DFT results

| Crystal | Symmetry | System | Theory | Result |
|---|---|---|---|---|
| TbPdSb2 | P4/nmm | - | DFT-r2SCAN | bulk resistivity at room temperature 43.0 uOhm cm |
| (01$\bar{1}$1)-oriented ZrTiTc surface | #156 | - | DFT-PBEsol | surface energy per unit area 2.04 J/m^2 |
| PbGe2Br6 | C2/m | - | rVV10 | volume 32.1 Å^3/atom |
| LiCu$_{2}$AsS$_{4}$ | #121 | T = 300 K | DFT-r2SCAN | κ$_{lat}$ (a axis) 4.7 W/(m K); b-axis lattice thermal conductivity 4.7 W/(m K); lattice thermal conductivity along the c axis 5.0 W/(m K) |